Simulation summary

angelellite (Fe₄O₃(AsO₄)₂) in P1̄, calculated at 600 K
functional: r2SCAN+U
third- to second-order force ratio F3/F2 in percent at classical thermal displacements: 22
100 × τ_4ph⁻¹/τ_total⁻¹ for heat-carrying modes: 10
percent of lattice heat conduction due to interband phonon tunneling: 20

monoclinic FeAsO₄ in P2₁/c, calculated at 600 K
functional: r2SCAN+U
third- to second-order force ratio F3/F2 in percent at classical thermal displacements: 22
100 × τ_4ph⁻¹/τ_total⁻¹ for heat-carrying modes: 26
percent of lattice heat conduction due to interband phonon tunneling: 30

KNbS₂ in P6₃/mmc, calculated at 600 K
functional: r2SCAN meta-GGA
third- to second-order force ratio F3/F2 in percent at classical thermal displacements: 21
100 × τ_4ph⁻¹/τ_total⁻¹ for heat-carrying modes: 16
percent of lattice heat conduction due to interband phonon tunneling: 2

AlB2-type YSi₂, calculated at 300 K
functional: r2SCAN meta-GGA
third- to second-order force ratio F3/F2 in percent at classical thermal displacements: 24
100 × τ_4ph⁻¹/τ_total⁻¹ for heat-carrying modes: 4
percent of lattice heat conduction due to interband phonon tunneling: 5

orthorhombic BeSiN2 in Pna21, at 600 K
functional: r2SCAN meta-GGA
third- to second-order force ratio F3/F2 in percent at classical thermal displacements: 15
100 × τ_4ph⁻¹/τ_total⁻¹ for heat-carrying modes: 6
percent of lattice heat conduction due to interband phonon tunneling: 1

Sr₃ZnNiO₆ in R3̄c, calculated at 300 K
functional: r2SCAN+U
third- to second-order force ratio F3/F2 in percent at classical thermal displacements: 14
100 × τ_4ph⁻¹/τ_total⁻¹ for heat-carrying modes: 6
percent of lattice heat conduction due to interband phonon tunneling: 10

BiCoTeO₆ in P3̄1c, calculated at 300 K
functional: r2SCAN+U
third- to second-order force ratio F3/F2 in percent at classical thermal displacements: 13
100 × τ_4ph⁻¹/τ_total⁻¹ for heat-carrying modes: 7
percent of lattice heat conduction due to interband phonon tunneling: 4

V₂O₃(SeO₄)₂ in C2/c, calculated at 600 K
functional: r2SCAN meta-GGA
third- to second-order force ratio F3/F2 in percent at classical thermal displacements: 22
100 × τ_4ph⁻¹/τ_total⁻¹ for heat-carrying modes: 20
percent of lattice heat conduction due to interband phonon tunneling: 38

BaFe₂(PO₄)₂ in P1, calculated at 600 K
functional: r2SCAN+U
third- to second-order force ratio F3/F2 in percent at classical thermal displacements: 20
100 × τ_4ph⁻¹/τ_total⁻¹ for heat-carrying modes: 16
percent of lattice heat conduction due to interband phonon tunneling: 26

double perovskite La₂CoPtO₆, calculated at 300 K
functional: r2SCAN+U
third- to second-order force ratio F3/F2 in percent at classical thermal displacements: 17
100 × τ_4ph⁻¹/τ_total⁻¹ for heat-carrying modes: 6
percent of lattice heat conduction due to interband phonon tunneling: 8

Cs₂UO₂Se₂ in C2/m, calculated at 300 K
functional: r2SCAN+rVV10
third- to second-order force ratio F3/F2 in percent at classical thermal displacements: 18
100 × τ_4ph⁻¹/τ_total⁻¹ for heat-carrying modes: 14
percent of lattice heat conduction due to interband phonon tunneling: 4

ordered Hg₀.₅Zn₀.₅Se in I4̄2d, calculated at 300 K
functional: r2SCAN+rVV10
third- to second-order force ratio F3/F2 in percent at classical thermal displacements: 24
100 × τ_4ph⁻¹/τ_total⁻¹ for heat-carrying modes: 37
percent of lattice heat conduction due to interband phonon tunneling: 13

calcite-type VBO3 in R-3c, at 600 K
functional: r2SCAN+U
third- to second-order force ratio F3/F2 in percent at classical thermal displacements: 17
100 × τ_4ph⁻¹/τ_total⁻¹ for heat-carrying modes: 7
percent of lattice heat conduction due to interband phonon tunneling: 3

spinel Y2CdS4 in Fd-3m, at 300 K
functional: r2SCAN+rVV10
third- to second-order force ratio F3/F2 in percent at classical thermal displacements: 20
100 × τ_4ph⁻¹/τ_total⁻¹ for heat-carrying modes: 10
percent of lattice heat conduction due to interband phonon tunneling: 4

HgInAsSe in R3m, calculated at 300 K
functional: r2SCAN+rVV10
third- to second-order force ratio F3/F2 in percent at classical thermal displacements: 22
100 × τ_4ph⁻¹/τ_total⁻¹ for heat-carrying modes: 38
percent of lattice heat conduction due to interband phonon tunneling: 4

Pt2S3 in R-3m, at 300 K
functional: r2SCAN+rVV10
third- to second-order force ratio F3/F2 in percent at classical thermal displacements: 15
100 × τ_4ph⁻¹/τ_total⁻¹ for heat-carrying modes: 6
percent of lattice heat conduction due to interband phonon tunneling: 1

AgGa(SeO₄)₂ in C2/m, calculated at 300 K
functional: r2SCAN meta-GGA
third- to second-order force ratio F3/F2 in percent at classical thermal displacements: 16

CuIrF₆ in P1̄, calculated at 300 K
functional: r2SCAN meta-GGA
third- to second-order force ratio F3/F2 in percent at classical thermal displacements: 18
100 × τ_4ph⁻¹/τ_total⁻¹ for heat-carrying modes: 9
percent of lattice heat conduction due to interband phonon tunneling: 5

YBiFe₂O₆ in R3, calculated at 300 K
functional: r2SCAN+U
third- to second-order force ratio F3/F2 in percent at classical thermal displacements: 15
100 × τ_4ph⁻¹/τ_total⁻¹ for heat-carrying modes: 7
percent of lattice heat conduction due to interband phonon tunneling: 14

Pt₃In₇ in Im3̄m, calculated at 300 K
functional: r2SCAN meta-GGA
third- to second-order force ratio F3/F2 in percent at classical thermal displacements: 23
100 × τ_4ph⁻¹/τ_total⁻¹ for heat-carrying modes: 6
percent of lattice heat conduction due to interband phonon tunneling: 10

MgHgSe2 in P-4m2, at 300 K
functional: r2SCAN+rVV10
third- to second-order force ratio F3/F2 in percent at classical thermal displacements: 25
100 × τ_4ph⁻¹/τ_total⁻¹ for heat-carrying modes: 37
percent of lattice heat conduction due to interband phonon tunneling: 8

Ba₅Ru₂O₉Br₂ in P6₃/mmc, calculated at 600 K
functional: r2SCAN meta-GGA
third- to second-order force ratio F3/F2 in percent at classical thermal displacements: 24
100 × τ_4ph⁻¹/τ_total⁻¹ for heat-carrying modes: 18
percent of lattice heat conduction due to interband phonon tunneling: 34

Ca₂CrSbO₆ in P2₁/c, calculated at 600 K
functional: r2SCAN+U
third- to second-order force ratio F3/F2 in percent at classical thermal displacements: 21
100 × τ_4ph⁻¹/τ_total⁻¹ for heat-carrying modes: 14
percent of lattice heat conduction due to interband phonon tunneling: 19

Zn₄OS₃ in P4̄3m, calculated at 300 K
functional: r2SCAN meta-GGA
third- to second-order force ratio F3/F2 in percent at classical thermal displacements: 21
100 × τ_4ph⁻¹/τ_total⁻¹ for heat-carrying modes: 18
percent of lattice heat conduction due to interband phonon tunneling: 1

MgMnO(PO4) in Cc, at 300 K
functional: r2SCAN+U
third- to second-order force ratio F3/F2 in percent at classical thermal displacements: 13
100 × τ_4ph⁻¹/τ_total⁻¹ for heat-carrying modes: 9
percent of lattice heat conduction due to interband phonon tunneling: 14

AgMg₂InS₄ in Cm, calculated at 300 K
functional: r2SCAN meta-GGA
third- to second-order force ratio F3/F2 in percent at classical thermal displacements: 23
100 × τ_4ph⁻¹/τ_total⁻¹ for heat-carrying modes: 25
percent of lattice heat conduction due to interband phonon tunneling: 7

perovskite GdScO₃, calculated at 600 K
functional: r2SCAN meta-GGA
third- to second-order force ratio F3/F2 in percent at classical thermal displacements: 20
100 × τ_4ph⁻¹/τ_total⁻¹ for heat-carrying modes: 22
percent of lattice heat conduction due to interband phonon tunneling: 29

CuMnO2 in C2/m, at 600 K
functional: r2SCAN+U
third- to second-order force ratio F3/F2 in percent at classical thermal displacements: 26
100 × τ_4ph⁻¹/τ_total⁻¹ for heat-carrying modes: 22
percent of lattice heat conduction due to interband phonon tunneling: 2

MnB in Cmcm, calculated at 300 K
functional: r2SCAN meta-GGA
third- to second-order force ratio F3/F2 in percent at classical thermal displacements: 13
100 × τ_4ph⁻¹/τ_total⁻¹ for heat-carrying modes: 3
percent of lattice heat conduction due to interband phonon tunneling: 0.00

InVO4 in Pnc2, at 300 K
functional: r2SCAN meta-GGA
third- to second-order force ratio F3/F2 in percent at classical thermal displacements: 14
100 × τ_4ph⁻¹/τ_total⁻¹ for heat-carrying modes: 8
percent of lattice heat conduction due to interband phonon tunneling: 6

spodiosite-type Ca₂(PO₄)Cl, calculated at 300 K
functional: r2SCAN meta-GGA
third- to second-order force ratio F3/F2 in percent at classical thermal displacements: 14
100 × τ_4ph⁻¹/τ_total⁻¹ for heat-carrying modes: 11
percent of lattice heat conduction due to interband phonon tunneling: 17

Mg₂MnTaO₆ in P1, calculated at 300 K
functional: r2SCAN+U
third- to second-order force ratio F3/F2 in percent at classical thermal displacements: 15
100 × τ_4ph⁻¹/τ_total⁻¹ for heat-carrying modes: 5
percent of lattice heat conduction due to interband phonon tunneling: 5